crystal	space group	method	result
ScHf4C3N2	R-3m	r2SCAN	energy above the hull (EAH) 4 meV atom⁻¹; cohesion energy 7.71 eV atom⁻¹; electronic density of states at the Fermi level N(EF) 0.14 per eV per atom; unrenormalised electronic heat capacity coefficient 3.3 mJ/(mol K²); crystallographic density Dx 11.28 g/cc; ΔEf with SOC -1.520 eV atom⁻¹
Sc4BBr5	C2/m	r2SCAN	energy above the hull (EAH) 0.0 meV atom⁻¹; cohesion energy 4.46 eV atom⁻¹; electronic density of states at the Fermi level N(EF) 0.44 per eV per atom; unrenormalised electronic heat capacity coefficient 10.3 mJ/(mol K²); crystallographic density Dx 4.16 g/cc
Sc8AgGa2	C2/m	r2SCAN	energy above the hull (EAH) 80 meV atom⁻¹; cohesion energy 3.98 eV atom⁻¹; electronic density of states at the Fermi level N(EF) 0.64 per eV per atom; unrenormalised electronic heat capacity coefficient 16.5 mJ/(mol K²); crystallographic density Dx 4.14 g/cc
Y3MnC3	Cmcm	r2SCAN	energy above the hull (EAH) 22 meV atom⁻¹; cohesion energy 5.90 eV atom⁻¹; electronic density of states at the Fermi level N(EF) 0.36 per eV per atom; unrenormalised electronic heat capacity coefficient 6.02 mJ/(mol K²); crystallographic density Dx 5.32 g/cc
Mn3Sb2	R-3m	r2SCAN	energy above the hull (EAH) 89 meV atom⁻¹; cohesion energy 3.06 eV atom⁻¹; electronic density of states at the Fermi level N(EF) 0.49 per eV per atom; unrenormalised electronic heat capacity coefficient 5.75 mJ/(mol K²); crystallographic density Dx 6.94 g/cc; ΔEf with SOC -0.104 eV atom⁻¹
Sr2Zn3InSn4	P-4m2	r2SCAN	energy above the hull (EAH) 29 meV atom⁻¹; cohesion energy 2.72 eV atom⁻¹; electronic density of states at the Fermi level N(EF) 0.16 per eV per atom; unrenormalised electronic heat capacity coefficient 3.8 mJ/(mol K²); crystallographic density Dx 6.18 g/cc; ΔEf with SOC -0.374 eV atom⁻¹
CrFe2Ir3	Cmmm	r2SCAN	energy above the hull (EAH) 23 meV atom⁻¹; cohesion energy 5.89 eV atom⁻¹; electronic density of states at the Fermi level N(EF) 0.56 per eV per atom; unrenormalised electronic heat capacity coefficient 7.92 mJ/(mol K²); crystallographic density Dx 15.33 g/cc; ΔEf with SOC -0.195 eV atom⁻¹
Ni4AlSi2	P21/m	r2SCAN	energy above the hull (EAH) 51 meV atom⁻¹; cohesion energy 5.01 eV atom⁻¹; electronic density of states at the Fermi level N(EF) 0.40 per eV per atom; unrenormalised electronic heat capacity coefficient 6.58 mJ/(mol K²); crystallographic density Dx 6.56 g/cc
KPtUS3	Cmcm	r2SCAN	energy above the hull (EAH) 51 meV atom⁻¹; cohesion energy 4.86 eV atom⁻¹; electronic density of states at the Fermi level N(EF) 0.43 per eV per atom; unrenormalised electronic heat capacity coefficient 6.06 mJ/(mol K²); crystallographic density Dx 6.66 g/cc; ΔEf with SOC -1.384 eV atom⁻¹
CuInO3	R3m	r2SCAN	energy above the hull (EAH) 85 meV atom⁻¹; cohesion energy 4.12 eV atom⁻¹; electronic density of states at the Fermi level N(EF) 0.34 per eV per atom; unrenormalised electronic heat capacity coefficient 4.00 mJ/(mol K²); crystallographic density Dx 6.67 g/cc
FePdAu	C2/m	r2SCAN	energy above the hull (EAH) 59 meV atom⁻¹; cohesion energy 4.11 eV atom⁻¹; electronic density of states at the Fermi level N(EF) 0.43 per eV per atom; unrenormalised electronic heat capacity coefficient 3.03 mJ/(mol K²); crystallographic density Dx 13.1 g/cc; ΔEf with SOC -0.057 eV atom⁻¹
Ba2Mg3Ga	R-3m	r2SCAN	energy above the hull (EAH) 66 meV atom⁻¹; cohesion energy 2.18 eV atom⁻¹; electronic density of states at the Fermi level N(EF) 0.80 per eV per atom; unrenormalised electronic heat capacity coefficient 11.28 mJ/(mol K²); crystallographic density Dx 3.72 g/cc
Ra2ScCmO6	Fm-3m	r2SCAN	energy above the hull (EAH) 9 meV atom⁻¹; cohesion energy 5.81 eV atom⁻¹; electronic density of states at the Fermi level N(EF) 0.26 per eV per atom; unrenormalised electronic heat capacity coefficient 0.73 ×10⁻⁴ k_B/K per atom; crystallographic density Dx 8.86 g/cc; total magnetic moment 5 μB per formula unit
Ir3Te4Se2	C2/m	r2SCAN	energy above the hull (EAH) 40 meV atom⁻¹; cohesion energy 4.28 eV atom⁻¹; electronic density of states at the Fermi level N(EF) 0.20 per eV per atom; unrenormalised electronic heat capacity coefficient 4.14 mJ/(mol K²); crystallographic density Dx 9.95 g/cc; ΔEf with SOC -0.318 eV atom⁻¹
Ca2Ni3Zn2	C2/m	r2SCAN	energy above the hull (EAH) 92 meV atom⁻¹; cohesion energy 3.16 eV atom⁻¹; electronic density of states at the Fermi level N(EF) 0.51 per eV per atom; unrenormalised electronic heat capacity coefficient 8.40 mJ/(mol K²); crystallographic density Dx 5.47 g/cc
AuBi	Cmcm	r2SCAN	energy above the hull (EAH) 12 meV atom⁻¹; cohesion energy 2.85 eV atom⁻¹; electronic density of states at the Fermi level N(EF) 0.42 per eV per atom; unrenormalised electronic heat capacity coefficient 1.98 mJ/(mol K²); crystallographic density Dx 13.86 g/cc; ΔEf with SOC 0.064 eV atom⁻¹
La2IrSn3	Cm	r2SCAN	energy above the hull (EAH) 80 meV atom⁻¹; cohesion energy 4.88 eV atom⁻¹; electronic density of states at the Fermi level N(EF) 0.71 per eV per atom; unrenormalised electronic heat capacity coefficient 10.08 mJ/(mol K²); crystallographic density Dx 8.62 g/cc; ΔEf with SOC -0.750 eV atom⁻¹
Y3Te2S	P-3m1	r2SCAN+rVV10	energy above the hull (EAH) 70 meV atom⁻¹; cohesion energy 5.30 eV atom⁻¹; electronic density of states at the Fermi level N(EF) 0.69 per eV per atom; unrenormalised electronic heat capacity coefficient 9.72 mJ/(mol K²); crystallographic density Dx 5.87 g/cc; ΔEf with SOC -1.772 eV atom⁻¹
Ti4Cr2Ge5	Ibam	r2SCAN	energy above the hull (EAH) 0.0 meV atom⁻¹; cohesion energy 4.59 eV atom⁻¹; electronic density of states at the Fermi level N(EF) 0.59 per eV per atom; unrenormalised electronic heat capacity coefficient 15.4 mJ/(mol K²); crystallographic density Dx 6.57 g/cc
Rb3BaAc2O6	C2/m	r2SCAN	energy above the hull (EAH) 48 meV atom⁻¹; cohesion energy 4.80 eV atom⁻¹; electronic density of states at the Fermi level N(EF) 0.71 per eV per atom; unrenormalised electronic heat capacity coefficient 20.0 mJ/(mol K²); crystallographic density Dx 6.05 g/cc; ΔEf with SOC -2.443 eV atom⁻¹
SrRh	Cmcm	r2SCAN	energy above the hull (EAH) 3 meV atom⁻¹; cohesion energy 3.86 eV atom⁻¹; electronic density of states at the Fermi level N(EF) 0.57 per eV per atom; unrenormalised electronic heat capacity coefficient 2.70 mJ/(mol K²); crystallographic density Dx 5.73 g/cc
EuRu2Ge2	I4/mmm	r2SCAN	energy above the hull (EAH) 0.0 meV atom⁻¹; cohesion energy 5.11 eV atom⁻¹; electronic density of states at the Fermi level N(EF) 0.73 per eV per atom; unrenormalised electronic heat capacity coefficient 8.65 mJ/(mol K²); crystallographic density Dx 8.96 g/cc
SmMgPd	P-62m	r2SCAN	energy above the hull (EAH) 0.0 meV atom⁻¹; electronic density of states at the Fermi level N(EF) 0.76 per eV per atom; unrenormalised electronic heat capacity coefficient 5.40 mJ/(mol K²); crystallographic density Dx 6.96 g/cc
FeRh4CuAl2	P4/mmm	r2SCAN	energy above the hull (EAH) 8 meV atom⁻¹; cohesion energy 5.36 eV atom⁻¹; electronic density of states at the Fermi level N(EF) 0.39 per eV per atom; unrenormalised electronic heat capacity coefficient 7.28 mJ/(mol K²); crystallographic density Dx 9.26 g/cc